First-principles data

With r²SCAN+U, we obtain for the chromium oxide Cr2O3 in R-3 a distance to the convex hull of 71 meV/atom and a ρ of 4.91 g cm⁻³. In the lab, Cr2O3 (R-3c) shows a density of 5.21 g/cm³ (specific gravity). Calculations on YMn3B4O12 in R3 with r²SCAN+U yield a distance to the convex hull of 28 meV/atom and a ρ of 4.10 g cm⁻³. With r²SCAN+rVV10, we obtain for C2F4 in P2_1/c a distance to the convex hull of 428 meV/atom, an energy of cohesion of 4.43 eV per atom and a ρ of 2.38 g cm⁻³. With r²SCAN+rVV10, we obtain for the potassium copper niobium selenide K3Cu3Nb2Se8 in C2/c a distance to the convex hull of 0.0 meV/atom, an energy of cohesion of 4.11 eV per atom and a ρ of 4.36 g cm⁻³.